Simulation summary

* TaWS3Se [Pm], sheet, 1 layer: vdW-DF2 ΔE_f -0.83 eV per atom
* FrSc(SeO4)2 [P-3, No. 147]: r2SCAN ΔE_f -1.65 eV per atom
* BaZnPbGa2 [Imm2, No. 44]: r2SCAN ΔE_f -0.40 eV per atom
* LaMgZn10 [Pmmm, No. 47]: r2SCAN ΔE_f -0.20 eV per atom
* TaNi6Cu5 [P2/m, No. 10]: PBEsol ΔE_f -0.07 eV per atom
* CsRbNaAs [P63mc]: r2SCAN+rVV10 ΔE_f -0.48 eV per atom
* YAgSSe [Cmm2, No. 35]: HSE06 ΔE_f -1.49 eV per atom
* Ti2PdZn3 [Fmmm]: r2SCAN ΔE_f -0.35 eV per atom
* Li3AgCl4 [I-42m, No. 121]: SCAN (remark: doubtful: it includes the strain energy of another functional's geometry) ΔE_f -1.71 eV per atom
* HfTaN2 [Pbcm, No. 57]: OFR2 ΔE_f -1.53 eV per atom
* C7H12O2 [P2_1, No. 4]: r2SCAN+rVV10 ΔE_f -0.32 eV per atom
* NbRuB [Pmma]: r2SCAN ΔE_f -0.63 eV per atom